1. tetragonal SmCoGa₅ [P4/mmm], (101) surface plane, top layer Sm, then Ga and, on the other side, top layer Ga, then Ga and CoGa: r2SCAN average surface energy of the two slab faces 1.36 J/m2, mean direction-averaged surface stress (tensile positive) 1.7 N/m
2. Zr3Cu4Si2 on Ge(001): r2SCAN with HSE06 band edges (remark: this method failed its lab check) n-type Schottky barrier height 0.62 eV, p-type Schottky barrier height 0.03 eV
3. glassy ZnO-In₂O₃-HfO₂-Ga₂O₃ (18.6 mol% HfO₂, 16.1 mol% In₂O₃ and 8.1 mol% Ga₂O₃, balance ZnO): r2SCAN+rVV10 (remark: a learned potential made the glass) average Ga Born effective charge Z* 2.94 e, average Hf Born effective charge Z* 4.87 e, average In Born effective charge Z* 3.27 e, average O Born effective charge Z* -2.20 e, average Zn Born effective charge Z* 2.16 e
4. trigonal KZr₂N₃ [P3̄m1], partner: Cu(001): r2SCAN W_adh with Cu(001) (DFT, r²SCAN) 0.54 J/m2, r2SCAN wetting ratio with Cu(001) 0.15, r2SCAN interface energy with Cu(001) 2.03 J/m2